Computed values

According to r2SCAN meta-GGA, Ag5Ga5Zn2 in C2/m has a number of electrons in occupied 4d states per Ag atom of 9.8, a DOS-weighted average of E − EF over occupied Ag 4d states of -5.28 eV, a number of electrons in occupied 3d states per Zn atom of 10, a DOS-weighted average of E − EF over occupied Zn 3d states of -7.69 eV, a number of electrons in occupied 4s states per Ga atom of 1.4 and a DOS-weighted average of E − EF over occupied Ga 4s states of -6.18 eV. According to r2SCAN+U, Mg4O5V in C2/c has a formation energy from the elements of -2.86 eV/atom. According to r2SCAN+rVV10, STe2Y in Cmcm has an average volume per atom of 26.7 Å³/atom. According to a learned potential, amorphous Si0.59Sc0.24Al0.17Ox has a density (d) of 2.593 g/cm^3, an atom density of 71.950 atoms/nm³ and an average cation CN of 4.391. According to r2SCAN meta-GGA, In12PdSc4 in Im-3m has a Re εr at 633 nm wavelength of -6.7 and an imaginary permittivity ε″ at 633 nm of 28. According to r2SCAN+U, orthorhombic LaO3Ti has an energy above the convex hull of 0.0 meV atom⁻¹ and a crystal density of 6.18 g/cm^3. According to r2SCAN meta-GGA, Hf5Ru6Sn in Immm has a formation energy from the elements of -0.80 eV/atom. According to r2SCAN meta-GGA, Am3Cl3O6Ta in P63/m has a shortest Ta–O distance of 1.99 Å, a shortest Am–O distance of 2.34 Å and a shortest Am–Cl distance of 2.95 Å.